We ran HSE06 + spin-orbit coupling on the silver cadmium aluminum telluride AgCdAlTe3 (Cm) and found that its intrinsic σ/τ along the most conductive axis at 600 K is 3.7e-05 ×10¹⁸ per Ω m s, its intrinsic σ/τ along the most conductive axis at 900 K is 0.0042 ×10¹⁸ per Ω m s, its σ/τ (no doping, second principal direction, T = 600 K) is 1.9e-05 ×10¹⁸ per Ω m s, its σ/τ (no doping, second principal direction, T = 900 K) is 0.0017 ×10¹⁸ per Ω m s, its undoped electrical conductivity normalised by relaxation time τ (third principal axis, 600 K) is 1.4e-05 ×10¹⁸ per Ω m s and its undoped electrical conductivity normalised by relaxation time τ (third principal axis, 900 K) is 0.0012 ×10¹⁸ per Ω m s.